Calculated properties

Calculations on the (10-10) surface of theta-TaN [P-6m2] with r²SCAN yield a fluorine adsorption energy calculated with the r²SCAN functional of -2.521 eV.